r2SCAN+rVV10 with HSE06 band edges run on Bi2 S2 Te1 in R3m, substitutional Fe impurity at the Bi site, 3a position with (x, y, z) = (0, 0, 0) finished: emission FWHM at 300 K for hole capture in charge state -1 = 0.23 eV
MS-B86bl run on Pb1 Se2 Sn2 Te1 in P3m1, (112̄0) surface plane, slab thickness = 4.3 Å finished: CBM depth below vacuum = 3.4 eV
DFT (r2SCAN) run on ordered Ba₀.₅Sr₀.₅S₀.₅Te₀.₅ in R3m finished: directional harmonic mean hole mass ⟨1/m_h*⟩⁻¹ = 0.516 m₀, Hill-averaged shear modulus G_H = 23.61 GPa, Hill-averaged Young's modulus = 58.94 GPa, single-crystal elastic constant C11 = 67.08 GPa, single-crystal elastic constant C12 = 22.00 GPa
DFT (r2SCAN) run on La2 Sc1 Y1 in Pmmm finished: second-order elastic constant C44 = 35.1 GPa, second-order elastic constant C55 = 27.4 GPa, second-order elastic constant C66 = 31.8 GPa
r2SCAN+rVV10 and r2SCAN run on Ag2 Cd1 Se3 Si1 Te1 in Cm finished: effective longitudinal optical phonon frequency = 21 meV
DFT (r2SCAN) run on Y3MgPt8 in R3m finished: imaginary part of the interband dielectric function at 0.5 eV = 76, imaginary part of the interband dielectric function at 0.75 eV = 60, imaginary part of the interband dielectric function at 1 eV = 43, imaginary part of the interband dielectric function at 1.25 eV = 21, imaginary part of the interband dielectric function at 1.5 eV = 19, imaginary part of the interband dielectric function at 2 eV = 25
DFT (r2SCAN) run on LiPN2 in I-42d, at 600 K finished: a-axis lattice thermal conductivity = 18 W/mK, lattice thermal conductivity κ_l in the b direction = 18 W/mK, LTC along the c-axis = 20 W/mK
DFT (r2SCAN) run on C1 N2 O1 Zr4 in P2/m finished: second-order elastic constant C46 = 33.4 GPa
r2SCAN shifted to the HSE06 gap run on Ba₂Ag₅CmS₆ in C2/m finished: theoretical onset–gap separation (E_onset − E_gap) = 0.24 eV, direct-transition absorption onset at α = 10 × 10⁴ cm⁻¹ = 3.17 eV, direct absorption coefficient at 589 nm = 0.00 per μm, limiting efficiency of a 0.5-micrometre-thick solar cell based on the direct absorption spectrum = 10.7 %
r2SCAN+rVV10 run on Bi5 Sn1 Y8 in I4̄ finished: Bi 6s electron count per atom (filled states) = 1.6, band center ε_6s − E_F of occupied Bi states = -11.43 eV, Bi 6p electron count per atom (filled states) = 3.8, band center ε_6p − E_F of occupied Bi states = -3.00 eV
DFT (r2SCAN) run on Fe1 Mn1 Ti2 in P4/mmm finished: V_zz at the Ti nucleus = -0.02 ×10²¹ V/m², V_zz at the Mn nucleus = -0.76 ×10²¹ V/m², quadrupole asymmetry parameter for manganese = 0.00, unsigned quadrupole coupling constant (QCC) of Mn = 6.09 MHz, highest nuclear quadrupole resonance frequency of manganese = 1.83 MHz, V_zz at the Fe nucleus = 1.09 ×10²¹ V/m²
r2SCAN+U run on Bi1 O5 P1 V1 in P1̄ finished: V_zz at the Bi nucleus = -79.0 ×10²¹ V/m², quadrupole asymmetry parameter for bismuth = 0.40, unsigned quadrupole coupling constant (QCC) of Bi = 806 MHz, highest nuclear quadrupole resonance frequency of bismuth = 133 MHz, V_zz at the V nucleus = 1.96 ×10²¹ V/m², quadrupole asymmetry parameter for vanadium = 0.42
r2SCAN shifted to the HSE06 gap run on KSr(NH2)3 in P21/c finished: long-wavelength limit of the optical refractive index n_∞ = 1.62, electronic part of the relative permittivity (ε_el) = 2.64, n at 589 nm = 1.65, long-wavelength birefringence = 0.068, birefringence value (Δn) at λ = 589 nm = 0.089, Abbe value = 29
HSE06 + SOC run on Cr1 K3 Mn1 O8 in R3m, holes finished: highest power factor normalised by the relaxation time at 300 K = 6.7 ×10¹⁰ W/(m K² s), highest power factor normalised by the relaxation time at 600 K = 13 ×10¹⁰ W/(m K² s), highest power factor normalised by the relaxation time at 900 K = 14 ×10¹⁰ W/(m K² s)
DFT (r2SCAN) run on LaIr₂/Si (111) contact finished: interface energy E_int = -0.46 J/m²
DFT (r2SCAN) run on Ca1 Cu2 Ga2 in I4/mmm finished: unsigned quadrupole coupling constant (QCC) of Cu = 5.56 MHz, highest nuclear quadrupole resonance frequency of copper = 2.78 MHz, V_zz at the Ga nucleus = 2.89 ×10²¹ V/m², quadrupole asymmetry parameter for gallium = 0.00, unsigned quadrupole coupling constant (QCC) of Ga = 12.0 MHz, highest nuclear quadrupole resonance frequency of gallium = 5.98 MHz
r2SCAN with HSE06 band edges run on Cu2 Hf1 Se1 Te2 in C2/m, Te-site vacancy, 4i site at (0.42, 0, 0.63), under the growth conditions most favorable for the defect finished: formation energy (E_F = E_g/2) = 2.75 eV
DFT (r2SCAN) run on chalcopyrite MgSiP₂, Mg 2p core level, reference: magnesium, in space group 194 finished: core-level binding energy referenced to the VBM = 49.11 eV, shift in binding energy = -0.39 eV, core-level shift in the initial-state approximation = -1.34 eV, screening contribution to ΔE_B = 0.95 eV
DFT (r2SCAN) run on Bi1 Ca4 Ga1 in C2/c finished: ρ = 3.66 g cm⁻³
r2SCAN+rVV10 run on K1 La1 Se2 in R3̄m finished: V_zz at the K nucleus = -0.87 ×10²¹ V/m², quadrupole asymmetry parameter for potassium = 0.00, unsigned quadrupole coupling constant (QCC) of K = 1.27 MHz, highest nuclear quadrupole resonance frequency of potassium = 0.633 MHz, V_zz at the La nucleus = 3.98 ×10²¹ V/m², quadrupole asymmetry parameter for lanthanum = 0.00
hybrid DFT (HSE06) run on Ru2Si3 in Pbcn, (100) surface, ending in half a plane of Si over Si and 2 Ru, from the bulk band edges finished: surface ionisation energy = 5.0 eV
DFT (r2SCAN) run on La4 Pd1 Ru2 in Fdd2 finished: V/N = 27 A^3/atom
DFT (r2SCAN) run on Ge3 Sr3 Zn2 in Cmcm finished: Zn 3d electron count per atom (filled states) = 10, band center ε_3d − E_F of occupied Zn states = -7.86 eV, Ge 4s electron count per atom (filled states) = 1.7, band center ε_4s − E_F of occupied Ge states = -8.64 eV, Ge 4p electron count per atom (filled states) = 3.9, band center ε_4p − E_F of occupied Ge states = -2.49 eV
DFT (r2SCAN) run on Ca2 O6 S1 Zn1 in R3̄ finished: directional harmonic mean hole mass ⟨1/m_h*⟩⁻¹ = 1.897 m₀